Computed values

Cs2AgAmI6 [Fm-3m]; r2SCAN+rVV10; net magnetic moment: 0.60 μB per atom
orthorhombic CoNi3 [Cmmm]; r2SCAN meta-GGA; net magnetic moment: 1.01 μB per atom [experiment: CoNi3 (Fm-3m): saturation moment per atom 0.9 μB (extrapolated to 0 K and infinite field, magnetic induction)]
monoclinic CoGa2Cl8 [C2/c]; r2SCAN+U+rVV10; net magnetic moment: 0.00 μB per atom
(10-10)-oriented hexagonal Mn3Sn surface [P63/mmc], d_slab = 4.6 Å; DFT-LDA (remark: doubtful: the run may have ended in a false, metastable or unconverged electronic or spin state); net magnetic moment: 0.00 μB per atom
Mn3CuPo4 [I-42m]; r2SCAN meta-GGA; net magnetic moment: 1.75 μB per atom
monoclinic CsTh2(PO4)3 [C2/c]; r2SCAN meta-GGA; net magnetic moment: 0.00 μB per atom
BiCuO2 [P21/m]; vdW-DF3-opt2; net magnetic moment: 0.00 μB per atom
MgNi2O4 [I41/a]; r2SCAN+U; net magnetic moment: 0.29 μB per atom
monoclinic Tl6Se2S [C2/m]; HSE06+D3; net magnetic moment: 0.00 μB per atom
trigonal MnInO2(BO3) [P3c1]; r2SCAN+U (remark: the magnetic order is undecided); net magnetic moment: 0.38 μB per atom
monoclinic TlNiTc2O8 [C2/m]; r2SCAN+U; net magnetic moment: 0.08 μB per atom
CoVI6 [C2/m]; r2SCAN+U+rVV10; net magnetic moment: 0.51 μB per atom
tetragonal Ca2BN2 [I4/mmm]; r2SCAN meta-GGA; net magnetic moment: 0.16 μB per atom
CaGd2ThAs4 [R-3m]; r2SCAN+rVV10; net magnetic moment: 0.00 μB per atom
tetragonal PtTe [P42/mmc]; r2SCAN meta-GGA; net magnetic moment: 0.00 μB per atom
cubic TcCuAl2 [Fm-3m]; r2SCAN meta-GGA; net magnetic moment: 0.00 μB per atom
orthorhombic Hf2TiO3N2 [Cmc21]; r2SCAN meta-GGA; net magnetic moment: 0.00 μB per atom
MnPt3Se8 [R-3m]; r2SCAN+rVV10; net magnetic moment: 0.00 μB per atom
Ag2CuF4 [I4/mmm]; r2SCAN+U; net magnetic moment: 0.00 μB per atom
tetragonal FeNi2InN [P4/mmm]; r2SCAN meta-GGA; net magnetic moment: 0.45 μB per atom
rhombohedral Co2Cu5Al [R-3m], ε_[0001] = -0.75%, uniaxial; DFT (PBEsol); net magnetic moment: 0.38 μB per atom
monoclinic Na3CrV2Te6 [C2/m]; r2SCAN+rVV10; net magnetic moment: 0.59 μB per atom
triclinic Mn(O2)F4 [P-1]; r2SCAN+rVV10; net magnetic moment: 0.71 μB per atom
KNaGdNbO5 [P4/nmm]; r2SCAN meta-GGA; net magnetic moment: 0.78 μB per atom